## (11$\bar{2}$0)-oriented SrCuAs surface (P$\bar{6}$m2), 6.2 Å film
DFT (LDA) results
remark: doubtful: it includes the strain energy of another functional's geometry
surface energy: 1.06 J/m2

## Ni$_{7}$Rh$_{2}$Cu$_{2}$ (P$\bar{1}$)
DFT-r2SCAN results
formation energy: 0.04 eV/atom